At the PBEsol level, NbVW2Ti4C8 in C2/m shows a cell volume of 319.1 Å³ and a number of formula units Z of 2.